Simulation summary

We ran r2SCAN on Zn on GaSb(110) and found that its interfacial energy σ is 0.636 J m-2.
We ran r2SCAN on V3Rh on AlP(110) and found that its interfacial energy σ is 1.00 J m-2.
When germanium(001) contacted by erbium arsenide is calculated with r2SCAN, the interfacial energy σ is 0.58 J m-2.
We ran r2SCAN on 6H-SiC(0001) contacted by NbRh and found that its interfacial energy σ is 0.01 J m-2.